- tetragonal Ta₃B₂ (P4/mbm), dilute O dopant on a B site: r²SCAN (remark: with a chemical potential of -1.85 eV for the replaced atom) heat of solution ΔH_sol from the pure element -1.59 eV
- ε1-Cu₃Ge (Pmmn), dilute Ir impurity: r²SCAN (remark: it replaces Cu; with a chemical potential of 0.0 eV for the replaced atom) heat of solution ΔH_sol from the pure element -0.11 eV
- orthorhombic NiGe, dilute Cu impurity: r²SCAN (remark: it replaces Ni; with a chemical potential of -0.53 eV for the replaced atom) heat of solution ΔH_sol from the pure element 0.45 eV
- beta-V₃S, dilute In impurity: r²SCAN (remark: it replaces S; with a chemical potential of -2.64 eV for the replaced atom) heat of solution ΔH_sol from the pure element 1.78 eV
- rhombohedral B₁₃C₂, dilute Nb impurity: r²SCAN (remark: it replaces C; with a chemical potential of -0.69 eV for the replaced atom) heat of solution ΔH_sol from the pure element -2.16 eV